crystal & space group & method & plasma frequency [eV] & root mean square (RMS) electron velocity on the Fermi surface [×10⁵ m/s] & figure of merit ρ$_{0λ}$ [×10⁻¹⁶ Ω m²] & ħω_p,min [eV] & ω$_p$,max [eV] & ρλ product along the best axis [×10⁻¹⁶ Ω m²] \\
\hline
CeEu$_3$O$_6$ & R-3 & DFT-r2SCAN & 0.31 & 0.22 & 115 & 0.28 & 0.37 & 83.7 \\